With LAK, we obtain for orthorhombic Ru3Mo [Imm2] (+1.5% uniaxial deformation along [001], cell otherwise fixed) a DOS within ~0.2 eV of E_F of 0.821 states/eV per atom and an avg. Fermi velocity v_F of 5.044 10⁵ m/s.